Simulation summary

A Ge monovacancy (VGe) in triclinic LiGeSe$_2$ [P-1] (Wyckoff site 2i, x = 0.07, y = 0.62, z = 0.95) was studied in r2SCAN with HSE06 band edges (remark: further charges may be stable), where its transition level ε(2+/+) measured from the VBM equals 0.36 eV, its transition level ε(2+/+) measured down from the CBM equals 1.70 eV, its transition level ε(+/0) measured from the VBM equals 0.58 eV, its transition level ε(+/0) measured down from the CBM equals 1.48 eV, its transition level ε(0/2−) measured from the VBM equals 1.25 eV and its transition level ε(0/2−) measured down from the CBM equals 0.81 eV.

Within HSE06, a Si monovacancy (VSi) in monoclinic AgGeSiP$_3$ [Cm] is found to have a transition level ε(0/−) measured from the VBM of 0.04 eV, a transition level ε(0/−) measured down from the CBM of 0.27 eV, a transition level ε(−/2−) measured from the VBM of 0.18 eV and a transition level ε(−/2−) measured down from the CBM of 0.13 eV.

Within HSE06, Zr on the Lu site (ZrLu) in tetragonal scheelite LuNbO$_4$ (remark: further charges may be stable) is found to have a transition level ε(+/0) measured from the VBM of 4.46 eV and a transition level ε(+/0) measured down from the CBM of 0.89 eV.

Within r2SCAN with HSE06 band edges, interstitial Al in BaAl4S7 [Pmn21] (remark: further charges may be stable) is found to have a transition level ε(3+/2+) measured from the VBM of 1.18 eV, a transition level ε(3+/2+) measured down from the CBM of 2.98 eV, a transition level ε(2+/+) measured from the VBM of 2.19 eV and a transition level ε(2+/+) measured down from the CBM of 1.96 eV.

Within HSE06, V on Mg's site in Mg3N2 [Ia-3] (remark: further charges may be stable) is found to have a transition level ε(3+/2+) measured from the VBM of 1.04 eV, a transition level ε(3+/2+) measured down from the CBM of 1.72 eV, a transition level ε(2+/+) measured from the VBM of 1.62 eV and a transition level ε(2+/+) measured down from the CBM of 1.13 eV.

N on the O site (NO) in rhombohedral perovskite BiAlO$_3$ was studied in HSE06, where its transition level ε(0/−) measured from the VBM equals 1.40 eV and its transition level ε(0/−) measured down from the CBM equals 2.74 eV.

Se on Br's site in ZnBr2 [I41/acd] (site 32g at 0.01 -0.0 0.88) was studied in r2SCAN+rVV10 with HSE06 band edges, where its transition level ε(+/0) measured from the VBM equals 0.86 eV, its transition level ε(+/0) measured down from the CBM equals 3.65 eV, its transition level ε(0/−) measured from the VBM equals 2.37 eV and its transition level ε(0/−) measured down from the CBM equals 2.15 eV.

Within HSE06, the O self-interstitial (O$_\text{i}$) in B-Ta$_2$O$_5$ is found to have a transition level ε(2+/0) measured from the VBM of 1.42 eV, a transition level ε(2+/0) measured down from the CBM of 3.28 eV, a transition level ε(0/2−) measured from the VBM of 2.71 eV and a transition level ε(0/2−) measured down from the CBM of 2.00 eV.

Interstitial Cl in HgCd3Cl8 [R-3m] was studied in r2SCAN+rVV10 with HSE06 band edges, where its transition level ε(+/0) measured from the VBM equals 1.77 eV, its transition level ε(+/0) measured down from the CBM equals 2.01 eV, its transition level ε(0/−) measured from the VBM equals 2.04 eV and its transition level ε(0/−) measured down from the CBM equals 1.74 eV.

The Er self-interstitial (Er$_\text{i}$) in hexagonal PrErH$_2$Cl$_4$ [P-6m2] was studied in HSE06 (remark: further charges may be stable; 4f levels left out), where its transition level ε(3+/2+) measured from the VBM equals 2.97 eV, its transition level ε(3+/2+) measured down from the CBM equals 2.03 eV, its transition level ε(2+/+) measured from the VBM equals 3.92 eV and its transition level ε(2+/+) measured down from the CBM equals 1.08 eV.

Within DD-RSH-CAM, Ho on the Cs site (HoCs) in monoclinic Cs$_2$I$_4$O$_{11}$ [P2$_1$/c] (4e (0.37, 0.25, 0.43)) (remark: further charges may be stable; 4f levels left out) is found to have a transition level ε(2+/0) measured from the VBM of 3.31 eV and a transition level ε(2+/0) measured down from the CBM of 2.56 eV.

Cl on the O site (ClO) in aragonite CaCO$_3$ [Pnma] (Wyckoff position 4c at (0.1, 0.25, 0.58)) was studied in r2SCAN with HSE06 band edges, where its transition level ε(+/−) measured from the VBM equals 3.29 eV and its transition level ε(+/−) measured down from the CBM equals 2.92 eV.

Within DD-RSH-CAM, a Se-on-Hg antisite (SeHg) in monoclinic HgZn$_2$Se$_3$ [Cc] (remark: further charges may be stable) is found to have a transition level ε(2+/+) measured from the VBM of 0.30 eV, a transition level ε(2+/+) measured down from the CBM of 1.58 eV, a transition level ε(+/0) measured from the VBM of 0.57 eV, a transition level ε(+/0) measured down from the CBM of 1.31 eV, a transition level ε(0/2−) measured from the VBM of 1.74 eV and a transition level ε(0/2−) measured down from the CBM of 0.14 eV.

Within r2SCAN with HSE06 band edges, an interstitial H atom (H$_\text{i}$) in monoclinic Be$_2$Si$_2$As$_3$P [C2] is found to have a transition level ε(+/−) measured from the VBM of 0.97 eV and a transition level ε(+/−) measured down from the CBM of 0.63 eV.

A P monovacancy (VP) in orthorhombic SrCaZnP$_2$ [Cmc2$_1$] (4a (0, 0.42, 0.8)) was studied in r2SCAN with HSE06 band edges (remark: further charges may be stable), where its transition level ε(2+/+) measured from the VBM equals 0.15 eV and its transition level ε(2+/+) measured down from the CBM equals 0.85 eV.

Li on the Sr site (LiSr) in delta′-SrSiO$_3$ (4e (0.22, 0.1, 0.13)) was studied in r2SCAN with HSE06 band edges (remark: further charges may be stable), where its transition level ε(0/−) measured from the VBM equals 1.59 eV and its transition level ε(0/−) measured down from the CBM equals 4.92 eV.